First-principles data

LaPd4Al8 in I4/mmm; r2SCAN; elastic modulus c11 253 GPa; elastic modulus c12 65.3 GPa; elastic modulus c13 66.9 GPa; elastic modulus c33 241 GPa; elastic modulus c44 64.0 GPa; elastic modulus c66 70.5 GPa
tetragonal ordered Hf₀.₅Ti₀.₅O₂ in I4₁/a; r2SCAN (remark: elastically unstable); elastic modulus c16 58.7 GPa